r2SCAN with spin–orbit coupling run on Ba2Cu2ThS5 [C2/m] (remark: The undoped crystal's own electrons and holes change the coefficient by 10 μV/K or more up to 10¹⁸ per cm³ at 900 K, and the second set's often at heavier doping and lower temperature too. Those values hang on the gap, and on giving electrons and holes the same relaxation time. r2SCAN usually makes a gap too narrow) finished: ni(600 K) = 2.7e+15 per cm³, ni(900 K) = 1.9e+17 per cm³
HSE06 with spin–orbit coupling run on rhombohedral CdIn₄P₄S [No. 160] finished: ni(900 K) = 6e+15 per cm³
r2SCAN with spin–orbit coupling run on WO3 [P4/nmm] (remark: The undoped crystal's own electrons and holes change the coefficient by 10 μV/K or more up to 10¹⁸ per cm³ at 600 K and up to 10¹⁹ at 900 K, and the second set's often at heavier doping and lower temperature too. Those values, of which some even have their sign reversed, hang on the gap, and on giving electrons and holes the same relaxation time. r2SCAN usually makes a gap too narrow. HSE06 gives these bands a gap of 1.70 eV) finished: ni(600 K) = 3.5e+16 per cm³, ni(900 K) = 1e+18 per cm³
HSE06 with spin–orbit coupling run on trigonal Bi₂Sn₅S₈ [No. 164] finished: ni(300 K) = 2.5e+19 per cm³, ni(600 K) = 5e+19 per cm³, ni(900 K) = 7.8e+19 per cm³
HSE06 with spin–orbit coupling run on Au4SnP10 [R3m] finished: ni(300 K) = 3.2e+19 per cm³, ni(600 K) = 3.8e+19 per cm³, ni(900 K) = 4.8e+19 per cm³
r2SCAN with spin–orbit coupling run on monoclinic C₁₀H₈AgN₃O₂ [No. 13] (remark: The undoped crystal's own electrons and holes change the coefficient by 10 μV/K or more up to 10¹⁹ per cm³ at 900 K, and the second set's often at heavier doping and lower temperature too. Those values hang on the gap, and on giving electrons and holes the same relaxation time. r2SCAN usually makes a gap too narrow. HSE06 gives these bands a gap of 2.16 eV) finished: ni(600 K) = 2.6e+16 per cm³, ni(900 K) = 1.3e+18 per cm³
r2SCAN with spin–orbit coupling run on tetragonal NdZnAsO [No. 129] (remark: The undoped crystal's own electrons and holes change the coefficient by 10 μV/K or more up to 10¹⁸ per cm³ at 900 K, and the second set's often at heavier doping and lower temperature too. Those values hang on the gap, and on giving electrons and holes the same relaxation time. r2SCAN usually makes a gap too narrow. In the DFT code and without spin-orbit coupling, HSE06 gives these bands a gap of 1.61 eV) finished: ni(600 K) = 9.3e+14 per cm³, ni(900 K) = 6.7e+16 per cm³
r2SCAN with spin–orbit coupling run on orthorhombic YCuHfS₄ [No. 74] (remark: The undoped crystal's own electrons and holes change the coefficient by 10 μV/K or more up to 10¹⁹ per cm³ at 600 K and up to 10²⁰ at 900 K, and the second set's often at heavier doping and lower temperature too. Those values, of which some even have their sign reversed, hang on the gap, and on giving electrons and holes the same relaxation time. r2SCAN usually makes a gap too narrow. HSE06 gives these bands a gap of 0.99 eV) finished: ni(300 K) = 3.9e+16 per cm³, ni(600 K) = 1.9e+18 per cm³, ni(900 K) = 1e+19 per cm³
HSE06 with spin–orbit coupling run on stannite-type Cu₂ZnGeS₄ finished: ni(900 K) = 2e+15 per cm³
HSE06 with spin–orbit coupling run on Bi2Sb2Te3Se3 [R3m] finished: ni(300 K) = 6.6e+17 per cm³, ni(600 K) = 6.4e+18 per cm³, ni(900 K) = 2.1e+19 per cm³
r2SCAN with spin–orbit coupling run on cubic BiRhSe [No. 198] (remark: The undoped crystal's own electrons and holes change the coefficient by 10 μV/K or more up to 10¹⁸ per cm³ at 300 K, up to 10¹⁹ at 600 K and up to 10²⁰ at 900 K, and the second set's often at heavier doping and lower temperature too. Those values hang on the gap, and on giving electrons and holes the same relaxation time. r2SCAN usually makes a gap too narrow. HSE06 gives these bands a gap of 0.54 eV) finished: ni(300 K) = 1.2e+17 per cm³, ni(600 K) = 8.8e+18 per cm³, ni(900 K) = 5.1e+19 per cm³
r2SCAN with spin–orbit coupling run on trigonal Bi₄GeTe₇ [No. 164] (remark: The undoped crystal's own electrons and holes change the coefficient by 10 μV/K or more up to 10¹⁹ per cm³ at 300 K, up to 10²⁰ at 600 K and up to 10²⁰ at 900 K, and the second set's often at heavier doping and lower temperature too. Those values hang on the gap, and on giving electrons and holes the same relaxation time. r2SCAN can close a real gap. HSE06 gives these bands a gap of 0.01 eV) finished: ni(300 K) = 2.1e+18 per cm³, ni(600 K) = 1.4e+19 per cm³, ni(900 K) = 4e+19 per cm³
HSE06 with spin–orbit coupling run on orthorhombic NiP [No. 61] finished: ni(300 K) = 1.2e+21 per cm³, ni(600 K) = 1.3e+21 per cm³, ni(900 K) = 1.5e+21 per cm³
DFT-HSE06 run on DyNiSb [F-43m] finished: ni(300 K) = 5.4e+15 per cm³, ni(600 K) = 1.2e+18 per cm³, ni(900 K) = 9e+18 per cm³
r2SCAN with spin–orbit coupling run on MgCdZn2Te4 [I-42m] finished: ni(900 K) = 1.1e+15 per cm³
r2SCAN with spin–orbit coupling run on In3AlP4 [P-43m] finished: ni(900 K) = 1.2e+15 per cm³
HSE06 with spin–orbit coupling run on Y2C3 [I-43d] finished: ni(300 K) = 3.2e+20 per cm³, ni(600 K) = 5.1e+20 per cm³, ni(900 K) = 7.4e+20 per cm³
r2SCAN with spin–orbit coupling run on tetragonal AgBiCr₄O₁₄ [No. 79] (remark: The holes are so heavy that they may hop rather than move in bands, which the calculation assumes) finished: ni(900 K) = 2.4e+16 per cm³
r2SCAN with spin–orbit coupling run on cubic GeTe [No. 225] (remark: The undoped crystal's own electrons and holes change the coefficient by 10 μV/K or more up to 10¹⁸ per cm³ at 300 K, up to 10¹⁹ at 600 K and up to 10²⁰ at 900 K, and the second set's often at heavier doping and lower temperature too. Those values hang on the gap, and on giving electrons and holes the same relaxation time. r2SCAN can close a real gap. HSE06 gives these bands a gap of 0.29 eV) finished: ni(300 K) = 1.1e+18 per cm³, ni(600 K) = 1.1e+19 per cm³, ni(900 K) = 4.5e+19 per cm³
r2SCAN with spin–orbit coupling run on trigonal Ca₃Mg₂Cu₂As₄ [No. 164] (remark: The undoped crystal's own electrons and holes change the coefficient by 10 μV/K or more up to 10¹⁸ per cm³ at 600 K and up to 10¹⁹ at 900 K, and the second set's often at heavier doping and lower temperature too. Those values hang on the gap, and on giving electrons and holes the same relaxation time. r2SCAN usually makes a gap too narrow. HSE06 gives these bands a gap of 0.87 eV) finished: ni(300 K) = 7e+14 per cm³, ni(600 K) = 3.8e+17 per cm³, ni(900 K) = 4.1e+18 per cm³
HSE06 with spin–orbit coupling run on Pd3V2S8 [P-3m1] finished: ni(900 K) = 8.5e+15 per cm³
HSE06 with spin–orbit coupling run on rocksalt GeSe finished: ni(300 K) = 1.3e+17 per cm³, ni(600 K) = 1.9e+18 per cm³, ni(900 K) = 7.3e+18 per cm³
r2SCAN with spin–orbit coupling run on orthorhombic K₂Se₃ [No. 36] (remark: The undoped crystal's own electrons and holes change the coefficient by 10 μV/K or more up to 10¹⁹ per cm³ at 900 K, and the second set's often at heavier doping and lower temperature too. Those values, of which some even have their sign reversed, hang on the gap, and on giving electrons and holes the same relaxation time. r2SCAN usually makes a gap too narrow. HSE06 gives these bands a gap of 1.49 eV) finished: ni(600 K) = 2.3e+16 per cm³, ni(900 K) = 9.2e+17 per cm³
r2SCAN with spin–orbit coupling run on tetragonal Ag₂MgSnTe₄ [No. 121] (remark: The undoped crystal's own electrons and holes change the coefficient by 10 μV/K or more up to 10¹⁹ per cm³ at 600 K and up to 10¹⁹ at 900 K, and the second set's often at heavier doping and lower temperature too. Those values, of which some even have their sign reversed, hang on the gap, and on giving electrons and holes the same relaxation time. r2SCAN usually makes a gap too narrow. HSE06 gives these bands a gap of 0.64 eV) finished: ni(300 K) = 1.8e+16 per cm³, ni(600 K) = 1e+18 per cm³, ni(900 K) = 7.3e+18 per cm³